When CrAg2O5 [C2/c, monoclinic] is calculated with r2SCAN shifted to the HSE06 gap, the refractive index at long wavelengths is 3.72, the electronic permittivity is 13.8, the refractive index at 589 nm is 2.67, the birefringence at long wavelengths is 1.695, the birefringence at 589 nm is 0.157 and the onset of direct absorption at 1 per μm is 0.85 eV.
We ran r2SCAN+rVV10 shifted to the HSE06 gap on Cs4As2S5 [Cm, monoclinic] and found that its refractive index at long wavelengths is 1.98, its electronic permittivity is 3.91, its refractive index at 589 nm is 2.07, its birefringence at long wavelengths is 0.148, its birefringence at 589 nm is 0.206 and its Abbe number is 12.